First-principles data

When anti-Ruddlesden-Popper OP2Sr4 is calculated with r2SCAN+rVV10, the Eb (hydrogenic acceptor) is 53.8 meV, the acceptor Bohr radius is 4.4 Å, the hydrogenic donor binding energy is 5.7 meV, the effective donor Bohr radius aD is 38.1 Å and the ε_static (point-charge screening) is 32.4.